First-principles data

At the r²SCAN+rVV10 with HSE06 band edges level, monoclinic PrNbO<sub>4</sub>(22-1) covered by cubic Ge(111) (remark: 4f levels left out) shows a valence offset (film less substrate) of 3.75 eV and a conduction offset (film less substrate) of -0.817 eV.
According to r²SCAN+rVV10 with HSE06 band edges, tetragonal SnO<sub>2</sub>(101) covered by rhombohedral KBrO<sub>3</sub>(11-20) has a valence offset (film less substrate) of -0.142 eV and a conduction offset (film less substrate) of 1.79 eV.
At the r²SCAN+rVV10 with HSE06 band edges level, Fd-3m Y2Ti2O7(110) on Pm-3m BaSnO3(110) shows a valence offset (film less substrate) of 0.0445 eV and a conduction offset (film less substrate) of 1.96 eV.
At the r²SCAN+rVV10 with HSE06 band edges level, tetragonal LuPO<sub>4</sub>(100) covered by trigonal Te(10-10) shows a valence offset (film less substrate) of 3.38 eV and a conduction offset (film less substrate) of -4.50 eV.
At the r²SCAN+rVV10 with HSE06 band edges level, tetragonal CuInS<sub>2</sub>(101) covered by tetragonal ZnSiAs<sub>2</sub>(101), fit 2 (remark: this method missed its lab check) shows a valence offset (film less substrate) of 0.52 eV and a conduction offset (film less substrate) of 1.02 eV.
According to r²SCAN+rVV10 with HSE06 band edges, hexagonal GaN(0001)A covered by hexagonal WSe<sub>2</sub>(0001) has a valence offset (film less substrate) of 0.671 eV and a conduction offset (film less substrate) of -1.11 eV.
At the r²SCAN+rVV10 with HSE06 band edges level, tetragonal SrO<sub>2</sub>(001) covered by orthorhombic Ca<sub>2</sub>GeO<sub>4</sub>(100) shows a valence offset (film less substrate) of -0.721 eV and a conduction offset (film less substrate) of 0.0271 eV.
According to r²SCAN+rVV10 with HSE06 band edges, Pca21 HfO2(210) on P63mc GaN(11-20) has a valence offset (film less substrate) of -1.79 eV and a conduction offset (film less substrate) of 1.05 eV. When the interface of GaN with HfO2 is measured, the valence band offset is 0.3 eV (in size) and the conduction band offset is 1.5 eV (HfO2's edge is the higher, ALD film, XPS).
According to r²SCAN+rVV10 with dielectric-dependent hybrid r²SCAN band edges, tetragonal ZnSnSb<sub>2</sub>(100) covered by cubic GaSb(100), fit 3 (remark: not checked against measurements) has a valence offset (film less substrate) of -0.12 eV and a conduction offset (film less substrate) of 0.14 eV.
At the r²SCAN+rVV10 with HSE06 band edges level, monoclinic BiVO<sub>4</sub>(010) covered by HfO<sub>2</sub>(010) [Pbca] shows a valence offset (film less substrate) of -1.09 eV and a conduction offset (film less substrate) of 1.78 eV.
At the r²SCAN+rVV10 with HSE06 band edges level, Fm-3m RbF(100) on P63/mmc Al5C3N(0001) shows a valence offset (film less substrate) of -5.81 eV and a conduction offset (film less substrate) of -0.366 eV.
At the r²SCAN+rVV10 with HSE06 band edges level, orthorhombic CaZrO<sub>3</sub>(001) covered by cubic GeTe(110) shows a valence offset (film less substrate) of 4.13 eV.
According to r²SCAN+rVV10 with HSE06 band edges, orthorhombic Zn<sub>2</sub>PN<sub>3</sub>(100) covered by rhombohedral RbLuSe<sub>2</sub>(10-14) has a valence offset (film less substrate) of 0.650 eV and a conduction offset (film less substrate) of -0.907 eV.
According to r²SCAN+rVV10 with HSE06 band edges, P-3m1 HfS2(0001) on R-3m Bi2GeTe4(0001) has a valence offset (film less substrate) of -1.66 eV.
According to r²SCAN+rVV10 with HSE06 band edges, cubic CdTe(110) covered by orthorhombic SrHfO<sub>3</sub>(001) has a valence offset (film less substrate) of -2.44 eV and a conduction offset (film less substrate) of 2.01 eV.
According to r²SCAN+rVV10 with HSE06 band edges, cubic GaN(110) covered by hexagonal InGaO<sub>3</sub>(10-12) has a valence offset (film less substrate) of -1.39 eV and a conduction offset (film less substrate) of -1.10 eV.
According to r²SCAN+rVV10 with HSE06 band edges, P42/nmc ZrO2(001) on R-3m NaN3(01-12) has a valence offset (film less substrate) of -1.25 eV and a conduction offset (film less substrate) of -0.794 eV.
At the r²SCAN+rVV10 with HSE06 band edges level, cubic Lu<sub>2</sub>O<sub>3</sub>(110) covered by rhombohedral RbHoO<sub>2</sub>(10-14) (remark: 4f levels left out) shows a valence offset (film less substrate) of 0.34 eV and a conduction offset (film less substrate) of -0.31 eV.
At the r²SCAN+rVV10 with HSE06 band edges level, rhombohedral ZnCO<sub>3</sub>(10-14) covered by tetragonal CuBS<sub>2</sub>(110) shows a valence offset (film less substrate) of 2.41 eV and a conduction offset (film less substrate) of -0.693 eV.
According to r²SCAN+rVV10 with HSE06 band edges, hexagonal Ba<sub>4</sub>Ta<sub>2</sub>O<sub>9</sub>(0001) covered by tetragonal ZrO<sub>2</sub>(101) has a valence offset (film less substrate) of -3.87 eV and a conduction offset (film less substrate) of -3.78 eV.
At the r²SCAN+rVV10 with HSE06 band edges level, F-43m NbFeSb(100) on Fd-3m Si(100) shows a valence offset (film less substrate) of -0.162 eV and a conduction offset (film less substrate) of -0.0215 eV.
At the r²SCAN+rVV10 level, I-42d MgGeAs2(001) on I-42d CdSnAs2(100) (remark: not checked against measurements) shows a valence offset (film less substrate) of -0.20 eV and a conduction offset (film less substrate) of 1.01 eV.
At the r²SCAN+rVV10 with HSE06 band edges level, I41/a CaMoO4(101) on R-3 TiNb3O6(11-20) shows a valence offset (film less substrate) of -2.20 eV and a conduction offset (film less substrate) of 1.27 eV.
At the r²SCAN+rVV10 with HSE06 band edges level, P-4m2 Si3Ge(112) [diamond structure (110)] on P3121 GeO2(10-10) shows a valence offset (film less substrate) of 3.86 eV and a conduction offset (film less substrate) of -0.75 eV.
At the r²SCAN+rVV10 with HSE06 band edges level, tetragonal AgAlS<sub>2</sub>(101) covered by rhombohedral LiRhO<sub>2</sub>(10-14) shows a valence offset (film less substrate) of -0.30 eV and a conduction offset (film less substrate) of -0.11 eV.
According to r²SCAN+rVV10 with HSE06 band edges, Pnma GeS(001) on C2/c LiTa3O8(110) has a valence offset (film less substrate) of 3.24 eV and a conduction offset (film less substrate) of 0.02 eV.
At the r²SCAN+rVV10 with HSE06 band edges level, tetragonal Ba<sub>2</sub>PbO<sub>4</sub>(001) covered by tetragonal InGaSb<sub>2</sub>(100) [zincblende (110)] shows a valence offset (film less substrate) of 2.27 eV and a conduction offset (film less substrate) of -0.0241 eV.
According to r²SCAN+rVV10 with HSE06 band edges, orthorhombic Te<sub>2</sub>SO<sub>7</sub>(010) covered by tetragonal PdS(001) has a valence offset (film less substrate) of 3.68 eV and a conduction offset (film less substrate) of -0.26 eV.
According to r²SCAN+rVV10 with HSE06 band edges, trigonal MgBr<sub>2</sub>(0001) covered by rhombohedral ScCl<sub>3</sub>(0001) has a valence offset (film less substrate) of -1.16 eV and a conduction offset (film less substrate) of -1.47 eV.
According to r²SCAN+rVV10 with HSE06 band edges, tetragonal InPS<sub>4</sub>(100) covered by cubic CdS(100) has a valence offset (film less substrate) of -0.49 eV and a conduction offset (film less substrate) of -1.85 eV.
According to r²SCAN+rVV10 with HSE06 band edges, orthorhombic Zn<sub>2</sub>PN<sub>3</sub>(100) covered by orthorhombic Mg<sub>2</sub>PN<sub>3</sub>(100) has a valence offset (film less substrate) of -0.215 eV and a conduction offset (film less substrate) of 0.723 eV.
According to r²SCAN+rVV10 with HSE06 band edges, hexagonal MgMoN<sub>2</sub>(10-10) covered by hexagonal NaO(0001) has a valence offset (film less substrate) of -0.80 eV and a conduction offset (film less substrate) of 1.90 eV.